Sr2Y2Cu2O7 (Ima2) | DFT (r2SCAN) | Neel temperature 222 K | mean field temperature 379 K | Curie Weiss temperature -329 K | magnon bandwidth 437 meV | fastest magnon speed 130 km/s
LiCoCl3 (P21/m) | r²SCAN+U+rVV10 | Neel temperature 13 K | mean field temperature 45 K | Curie Weiss temperature -45 K | magnon bandwidth 7.8 meV | fastest magnon speed 4.1 km/s
BaLa4Cr4TiO15 (Cmmm, orthorhombic) | DFT (r2SCAN) | Neel temperature 266 K | mean field temperature 444 K | Curie Weiss temperature -487 K | magnon bandwidth 88 meV | fastest magnon speed 29 km/s | slowest magnon speed 16 km/s
RbPdRhF6 (Imma, orthorhombic) | DFT (r2SCAN) | Neel temperature 40 K | mean field temperature 56 K | Curie Weiss temperature -10 K | magnon bandwidth 21 meV | fastest magnon speed 6.4 km/s | slowest magnon speed 4.2 km/s
CaNi2O4 (P-1, triclinic) | r²SCAN+U | Neel temperature 14 K | mean field temperature 35 K | Curie Weiss temperature -4.7 K | magnon bandwidth 28 meV | fastest magnon speed 4.6 km/s
Tl2CdMnF6 (Fm-3m, cubic) | r²SCAN+U | Neel temperature 3.7 K | mean field temperature 9.5 K | Curie Weiss temperature -26 K | magnon bandwidth 1.9 meV | fastest magnon speed 1.2 km/s | slowest magnon speed 0.25 km/s
YNiF5 (C2/c) | r²SCAN+U | Neel temperature 4.5 K | mean field temperature 31 K | Curie Weiss temperature -33 K | magnon bandwidth 8.3 meV | fastest magnon speed 4.7 km/s | slowest magnon speed 0.08 km/s
V4O7F5 (P1, triclinic) | r²SCAN+U | Neel temperature 2.9 K | mean field temperature 12 K | Curie Weiss temperature -9.9 K | magnon bandwidth 6.6 meV | fastest magnon speed 4.6 km/s | slowest magnon speed 0.59 km/s